DFT results

r2SCAN+rVV10 with HSE06 band edges run on Mg4TeSe2S (P-4m2), Vac_Se defect, at the defect's most favorable μ limit (remark: further charges may be stable) finished: defect formation energy at mid-gap = 1.58 eV
r2SCAN+U run on CuBe5O6 (P4_2/mmc) finished: maximum magnetic moment on an individual atom = 0.66 Bohr magnetons, spontaneous magnetization = 0.00 T, energy change from FM to the most stable non-FM ordering = -3 meV per magnetic atom
DFT-r2SCAN run on HfTi3As2 (I4mm) finished: G = 71.2 GPa, modulus of elasticity in tension = 184 GPa, Poisson ratio = 0.29, density = 7.86 g/cm^3, bulk modulus = 147 GPa, universal anisotropic index = 0.66
r2SCAN+U+rVV10 run on TlMnBr3 (Pnma) finished: magnetic moment per atom = 0.00 μB/atom
DFT-r2SCAN run on Sr2Pd3Sn4Ge (P-4m2), tin-119 Mössbauer spectra finished: mean IS (vs. CaSnO3 or SnO2) = 1.93 mm/s
DFT-r2SCAN run on Ca5Cu2Au (I4/mcm) finished: G = 15.5 GPa, modulus of elasticity in tension = 40.7 GPa, Poisson ratio = 0.32, density = 4.05 g/cm^3, bulk modulus = 36.8 GPa, universal anisotropic index = 0.25
r2SCAN+rVV10 with HSE06 band edges run on HgZn3Te4 (Pmn2_1), Li_Zn defect, 4b lattice site, (x, y, z) = (0.25, 0.34, 0.49), growth limit where this defect forms most easily finished: defect formation energy at mid-gap = -0.10 eV
r2SCAN+rVV10 and r2SCAN run on Hg3(BO3)2 (R-3c) finished: Fröhlich polaron constant α of conduction electrons = 2.76, binding energy of the electron polaron = 118 meV, electron polaron mass = 2.3 m_e, Fröhlich polaron coupling constant for holes = 4.22, hole-polaron binding energy E_b = 186 meV, average longitudinal optical (LO) phonon energy = 42 meV
DFT-r2SCAN run on Ba3Ga3N5(100) surface (C2/c), top layer Ba, then Ba and 2 N, from the bulk band edges finished: surface electron affinity χ = 0.15 eV
BLYP run on A15 Mo3Si (Pm-3n), Au_Si defect, substituted fraction x = 1/8 (remark: doubtful: it includes the strain energy of another functional's geometry) finished: energy of substitution = 1.37 eV
DFT-r2SCAN run on Ca3Pt4Zn4 (Immm) finished: CIELAB lightness L* = 78, CIELAB a* = 5, CIELAB b* = 0.00, metric chroma C*_ab = 5
DFT-HSE06 run on zircon-type HfSiO4, N_O–Vac_O complex (remark: the host may rearrange around N_O–v_O(+7); N_O–v_O(+7) may not be converged; N_O(+5) may not be converged; the host may rearrange around N_O(+5)) finished: E_bind for p-type limit, E_F = E_v (energy released on pairing) = -2.10 eV